Calculated properties

According to r2SCAN+U, CoMg$_{14}$O$_{16}$Zn (P4/mmm) has an energy above hull of 6 meV/atom and a density of 4.00 g/cm³.
At the HSE06 level, C$_{7}$H$_{14}$N$_{2}$O$_{4}$ (P$\bar{1}$) shows a calculated band gap of 5.98 eV.